RuCu5 [Cmmm], pressure: 5 GPa
functional: HSE06 hybrid DFT
computed Eg: 0.00 eV

Li3CuO3 [P42/mnm]
functional: r2SCAN meta-GGA
upper limit of the phonon spectrum: 703 cm-1
frequency of the uppermost LO branch as q → 0: 703 cm-1
arithmetic mean of the phonon frequencies: 413 cm-1
Debye temperature from the mean lattice vibrational frequency: 792 K
width of the largest phonon bandgap: 0 cm-1
ZPVE: 76.8 meV atom⁻¹

Sc2SbS [Pnma]
functional: r2SCAN meta-GGA
intensity reflection coefficient at 450 nm: 35 %
intensity reflection coefficient at 550 nm: 35 %
intensity reflection coefficient at 633 nm: 32 %
intensity reflection coefficient at 650 nm: 33 %

MoRuSi [Pnma]
functional: r2SCAN meta-GGA
product of resistivity and electron mean free path along the least favourable axis: 28.8 ×10⁻¹⁶ Ω m²

Si, Ru_i center, growth conditions giving the lowest defect formation energy
functional: r2SCAN with HSE06 band edges
defect formation energy at the valence band maximum (q = +2): 3.09 eV
defect formation energy at the valence band maximum (q = +1): 3.04 eV
defect formation energy at the valence band maximum (q = 0): 3.31 eV
defect formation energy at the valence band maximum (q = -1): 4.38 eV
defect formation energy at the valence band maximum (q = -2): 5.84 eV

La4ScZn5 [P4/mmm]
functional: r2SCAN meta-GGA
partial DOS of La 5d states at EF per eV and La atom: 1.47
partial DOS of La 4f states at EF per eV and La atom: 0.15
partial DOS of Sc 3d states at EF per eV and Sc atom: 1.30
partial DOS of Zn 3d states at EF per eV and Zn atom: 0.017

AgIn3Se5 [P1]
functional: HSE06 with spin–orbit coupling
intrinsic conductivity normalised by the relaxation time τ at 900 K: 0.0017 ×10¹⁸ per Ω m s

La5Co2 [C2/c]
functional: r2SCAN meta-GGA
computed Eg: 0.00 eV

Zr3Ru4Al [Pmmm]
functional: r2SCAN meta-GGA
product of resistivity and electron mean free path along the least favourable axis: 25.9 ×10⁻¹⁶ Ω m²

UO2H2 [R-3m]
functional: rVV10
remark: doubtful
directionally averaged hole effective mass (harmonic mean): 0.818 m_0

V5RuSi2 [P-4m2], on the lattice of V5RuGe2
functional: DFT (PBEsol)
ρab (phonon-limited, 300 K): 57.34 μΩ-cm
c-axis electron-phonon resistivity at 300 K: 44.70 μΩ-cm
electron-phonon coupling strength λ: 0.402
mean free path le of conduction electrons at 300 K: 3.380 nm

Y5PtGa2 [I4/mcm]
functional: r2SCAN meta-GGA
density of states at the Fermi level: 0.77 per eV per atom

YPdAl3 [P21/m]
functional: r2SCAN meta-GGA
partial DOS of Y 4d states at EF per eV and Y atom: 0.68
partial DOS of Pd 4d states at EF per eV and Pd atom: 0.14
partial DOS of Al 3p states at EF per eV and Al atom: 0.25

Ca2LaIr [Pnma]
functional: r2SCAN meta-GGA
cell volume per atom: 30.8 Å³/atom

SrCaCl2F2 [P4/nmm]
functional: r2SCAN meta-GGA
conduction-band density-of-states effective mass: 0.65 m_0
effective density of states in the conduction band at 300 K: 1.3e+19 cm⁻³
energy separation between the two lowest conduction bands: 0.27 eV
effective hole mass: 3.8 m_0
mdh*: 6.4 m_0
effective density of states in the valence band at 300 K: 4e+20 cm⁻³

Cd4SSe3 [Pmm2]
functional: HSE06 hybrid DFT
incompressibility: 52 GPa